| formula | symmetry | case | functional | remark | result |
|---|---|---|---|---|---|
| mercury lead phosphide (HgPbP14) | Pnma, no. 62 | S-on-P substitution (S_P), position 8d, fractional coordinates 0.14, 0.05, 0.14, growth limit with the lowest E_form for this defect | r²SCAN with HSE06 band edges | further charges may be stable | defect formation energy ΔHD,q (q = +1, EF = EV) -0.29 eV; defect formation energy ΔHD,q (q = 0, EF = EV) 1.30 eV; defect formation energy ΔHD,q (q = -1, EF = EV) 2.74 eV |
| AsSe2 | C2, no. 5 | Br-on-Se substitution (Br_Se), 4c site (0.17, 0.79, 0.85), most favorable growth conditions for this defect | r²SCAN+rVV10 with HSE06 band edges | - | defect formation energy ΔHD,q (q = +1, EF = EV) 0.45 eV; defect formation energy ΔHD,q (q = 0, EF = EV) 1.44 eV; defect formation energy ΔHD,q (q = -1, EF = EV) 2.79 eV |
| barium zirconium borate | R-3, no. 148 | Al-on-Zr substitution (Al_Zr), defect formation energy minimized over growth conditions | r²SCAN with HSE06 band edges | further charges may be stable | defect formation energy ΔHD,q (q = 0, EF = EV) 1.39 eV; defect formation energy ΔHD,q (q = -1, EF = EV) 2.97 eV |
| Sn2ZnCdCu4S8 | P-42m, no. 111 | Mg-on-Cu substitution (Mg_Cu), defect formation energy minimized over growth conditions | r²SCAN with HSE06 band edges | - | defect formation energy ΔHD,q (q = +1, EF = EV) -0.15 eV; defect formation energy ΔHD,q (q = 0, EF = EV) 0.97 eV; defect formation energy ΔHD,q (q = -1, EF = EV) 2.67 eV |
| CaGa2P2 | P63/mmc | As on P's site, in the growth that favours it most | r²SCAN with HSE06 band edges | - | defect formation energy ΔHD,q (q = 0, EF = EV) 0.04 eV |
| WMoS4 | P-6m2 | interstitial H, in the growth that favours it most | r²SCAN+rVV10 with HSE06 band edges | further charges may be stable | defect formation energy ΔHD,q (q = +1, EF = EV) 1.38 eV; defect formation energy ΔHD,q (q = 0, EF = EV) 2.28 eV |
| cobalt triphosphide | Im-3, no. 204 | missing Co atom (V_Co), defect formation energy minimized over growth conditions | r²SCAN with HSE06 band edges | further charges may be stable | defect formation energy ΔHD,q (q = 0, EF = EV) 2.55 eV; defect formation energy ΔHD,q (q = -1, EF = EV) 2.56 eV; defect formation energy ΔHD,q (q = -2, EF = EV) 2.59 eV; defect formation energy ΔHD,q (q = -3, EF = EV) 2.66 eV |
| Ba2BN2F | Pnma, no. 62 | La-on-Ba substitution (La_Ba), 4c site (0.03, 0.25, 0.17), most favorable growth conditions for this defect | r²SCAN with HSE06 band edges | - | defect formation energy ΔHD,q (q = +1, EF = EV) -2.42 eV |
| rock-salt cadmium(II) sulfide | - | H interstitial (H_i), defect formation energy minimized over growth conditions | r²SCAN with HSE06 band edges | - | defect formation energy ΔHD,q (q = +1, EF = EV) 0.35 eV; defect formation energy ΔHD,q (q = 0, EF = EV) 1.59 eV |
| antimony(III) sulfide | C2/m, no. 12 | F-on-S substitution (F_S), Wyckoff position 4i (0.43, 0, 0.15), at the chemical potential limit that most favours the defect | r²SCAN+rVV10 with HSE06 band edges | further charges may be stable | defect formation energy ΔHD,q (q = +1, EF = EV) -0.50 eV; defect formation energy ΔHD,q (q = 0, EF = EV) 0.89 eV; defect formation energy ΔHD,q (q = -1, EF = EV) 2.21 eV |
| LiCa7Ge3H3 | Pnma | Ca on Li's site, in the growth that favours it most | r²SCAN with HSE06 band edges | - | defect formation energy ΔHD,q (q = +1, EF = EV) -0.19 eV; defect formation energy ΔHD,q (q = 0, EF = EV) 1.04 eV |
| calcium copper arsenide (CaCuAs) | P63/mmc, no. 194 | Ge-on-As substitution (Ge_As), defect formation energy minimized over growth conditions | r²SCAN with HSE06 band edges | - | defect formation energy ΔHD,q (q = 0, EF = EV) -0.04 eV; defect formation energy ΔHD,q (q = -1, EF = EV) -0.04 eV |
| magnesium orthogermanate | Pnma, no. 62 | Mg self-interstitial (Mg_i), defect formation energy minimized over growth conditions | r²SCAN with HSE06 band edges | further charges may be stable | defect formation energy ΔHD,q (q = +2, EF = EV) -3.79 eV; defect formation energy ΔHD,q (q = +1, EF = EV) 0.63 eV; defect formation energy ΔHD,q (q = 0, EF = EV) 5.16 eV |
| Bi2Se2S | R3m, no. 160 | S self-interstitial (S_i), defect formation energy minimized over growth conditions | r²SCAN+rVV10 with HSE06 band edges | - | defect formation energy ΔHD,q (q = +3, EF = EV) 0.35 eV; defect formation energy ΔHD,q (q = +1, EF = EV) 1.02 eV; defect formation energy ΔHD,q (q = 0, EF = EV) 1.12 eV |
| SrAgAsO4 | Cmcm | Cr on As's site, in equilibrium with the phases into which the crystal would decompose | r²SCAN with HSE06 band edges | - | defect formation energy ΔHD,q (q = +1, EF = EV) -0.92 eV; defect formation energy ΔHD,q (q = -1, EF = EV) 3.69 eV |
| GaZnON | Pca21, no. 29 | Ga on the Zn site (Ga_Zn), equilibrated with the crystal's decomposition phases | r²SCAN with HSE06 band edges | - | defect formation energy ΔHD,q (q = +1, EF = EV) -1.91 eV; defect formation energy ΔHD,q (q = 0, EF = EV) 0.74 eV |
| silver aluminum oxide | P63/mmc, no. 194 | missing Al atom (V_Al), equilibrated with the crystal's decomposition phases | r²SCAN with HSE06 band edges | further charges may be stable | defect formation energy ΔHD,q (q = -2, EF = EV) 7.48 eV; defect formation energy ΔHD,q (q = -3, EF = EV) 9.01 eV |
| titanium ruthenium arsenide (Ti2Ru3As2) | R3m, no. 160 | Se-on-As substitution (Se_As), 3a site at x = 0, y = 0, z = 0.74, growth conditions giving the lowest defect formation energy | r²SCAN with HSE06 band edges | further charges may be stable | defect formation energy ΔHD,q (q = +1, EF = EV) 1.04 eV; defect formation energy ΔHD,q (q = 0, EF = EV) 1.92 eV |
| Sr3B2S6 | C2/c, no. 15 | H interstitial (H_i), defect formation energy minimized over growth conditions | r²SCAN with HSE06 band edges | - | defect formation energy ΔHD,q (q = +1, EF = EV) 0.03 eV; defect formation energy ΔHD,q (q = -1, EF = EV) 2.89 eV |
| LiSr2(CN2)Br3 | Fd-3m | N vacancy, in the growth that favours it most | r²SCAN with HSE06 band edges | - | defect formation energy ΔHD,q (q = +1, EF = EV) -2.71 eV; defect formation energy ΔHD,q (q = 0, EF = EV) 1.52 eV; defect formation energy ΔHD,q (q = -1, EF = EV) 6.10 eV; defect formation energy ΔHD,q (q = -2, EF = EV) 11.16 eV; defect formation energy ΔHD,q (q = -3, EF = EV) 16.88 eV |
| Ge3SeS2 | P21/m, no. 11 | vanadium-on-Ge substitution, lattice site 2e (0.26, 0.25, 0.49), growth environment where the defect forms most readily | r²SCAN+rVV10 with HSE06 band edges | further charges may be stable | defect formation energy ΔHD,q (q = +2, EF = EV) 1.69 eV; defect formation energy ΔHD,q (q = +1, EF = EV) 1.40 eV; defect formation energy ΔHD,q (q = 0, EF = EV) 1.35 eV; defect formation energy ΔHD,q (q = -1, EF = EV) 2.03 eV; defect formation energy ΔHD,q (q = -2, EF = EV) 2.60 eV; defect formation energy ΔHD,q (q = -3, EF = EV) 3.95 eV |
| yttrium gold antimonide (Y3Au3Sb4) | I-43d, no. 220 | Zr-on-Y substitution (Zr_Y), defect formation energy minimized over growth conditions | r²SCAN with HSE06 band edges | further charges may be stable | defect formation energy ΔHD,q (q = +1, EF = EV) 0.11 eV; defect formation energy ΔHD,q (q = 0, EF = EV) 1.08 eV |
| pyrochlore thulium titanate | - | N-on-O substitution (N_O), 48f site at (0.42, 0.12, 0.12), most favorable growth conditions for the defect | r²SCAN with HSE06 band edges | - | defect formation energy ΔHD,q (q = +3, EF = EV) -3.75 eV; defect formation energy ΔHD,q (q = +2, EF = EV) -2.21 eV; defect formation energy ΔHD,q (q = 0, EF = EV) 2.92 eV; defect formation energy ΔHD,q (q = -1, EF = EV) 4.46 eV |
| gallium niobate | C2/m, no. 12 | Si-on-Ga substitution (Si_Ga), defect formation energy minimized over growth conditions | r²SCAN with HSE06 band edges | further charges may be stable | defect formation energy ΔHD,q (q = +1, EF = EV) -3.02 eV; defect formation energy ΔHD,q (q = 0, EF = EV) 1.43 eV |